Simulation summary

| compound | symmetry | method | average volume per atom [Å³/atom] |
|---|---|---|---|
| NiPtSr | Imma | DFT-HSE06 | 18.3 |